Task: estimate the r2SCAN result for CdMgSeTe (space group R3m, no. 160).
Answer: Kurtz–Perry effective second-harmonic generation coefficient dKP 15.4 pm/V, maximum SHG coefficient d for parallel pump and harmonic polarizations 26.9 pm/V and nonlinear optical Miller delta δM 0.144 pm/V

Q: What does r2SCAN give for sillenite Bi12GeO20?
A: The Kurtz–Perry effective second-harmonic generation coefficient dKP is 3.65 pm/V, the maximum SHG coefficient d for parallel pump and harmonic polarizations is 4.99 pm/V, the refr. index is 2.384 and the nonlinear optical Miller delta δM is 0.036 pm/V.
As measured, Bi12GeO20 (I23) has a refractive index of 2.55.

Task: estimate the r2SCAN result for Ba2MoO5 (space group P1, no. 1).
Answer: Kurtz–Perry effective second-harmonic generation coefficient dKP 0.63 pm/V, maximum SHG coefficient d for parallel pump and harmonic polarizations 1.00 pm/V and nonlinear optical Miller delta δM 0.050 pm/V

Task: estimate the r2SCAN result for BaCaO6SrW (space group Cm, no. 8).
Answer: Kurtz–Perry effective second-harmonic generation coefficient dKP 0.84 pm/V, maximum SHG coefficient d for parallel pump and harmonic polarizations 1.16 pm/V and nonlinear optical Miller delta δM 0.029 pm/V

Task: estimate the r2SCAN result for SiSe (silicon monoselenide) (space group Cmc21, no. 36).
Answer: Kurtz–Perry effective second-harmonic generation coefficient dKP 582 pm/V, maximum SHG coefficient d for parallel pump and harmonic polarizations 1350 pm/V and nonlinear optical Miller delta δM 1.984 pm/V

Task: estimate the r2SCAN result for AgBaO9P3 (space group P212121, no. 19).
Answer: Kurtz–Perry effective second-harmonic generation coefficient dKP 0.10 pm/V, maximum SHG coefficient d for parallel pump and harmonic polarizations 0.13 pm/V and nonlinear optical Miller delta δM 0.020 pm/V